{"compound": "La2Y", "space_group": "Immm", "method": "r2SCAN", "unit cell volume [Å³]": 213.7, "number of formula units Z": 2}
{"compound": "rhombohedral In2GaAlO6", "space_group": "R3, No. 146", "method": "LDA", "unit cell volume (hexagonal axes) [Å³]": 315.7, "number of formula units Z": 3}
{"compound": "cubic Sr7MnSn8F48", "space_group": "Fm-3m, No. 225", "method": "r2SCAN0", "unit cell volume [Å³]": 5161, "number of formula units Z": 4}
{"compound": "wurtzite gallium(III) arsenide", "space_group": "P63mc, No. 186", "method": "CHGNet 0.3.0 (machine-learned potential)", "unit cell volume (Z = 2) [Å³]": 96.26}
{"compound": "cubic Sr2ScAuO6", "space_group": "Fm-3m, No. 225", "method": "vdW-DF3-opt1", "unit cell volume (40 atoms) [Å³]": 515.8}
{"compound": "Sr4NiPt", "space_group": "R-3m", "method": "PBEsol", "unit cell volume (hexagonal axes, Z = 3) [Å³]": 644.6}
{"compound": "TaAlSi", "space_group": "P3112", "method": "PET-OMat-S (machine-learned potential)", "unit cell volume (Z = 3) [Å³]": 140.5}
{"compound": "tetragonal ScAu4", "space_group": "I4/m, No. 87", "method": "PBEsol", "unit cell volume [Å³]": 172.2, "number of formula units Z": 2}